Simulation summary

HSE06 predicts that cubic perovskite PbTiO₃ has a calculated E_g of 2.73 eV.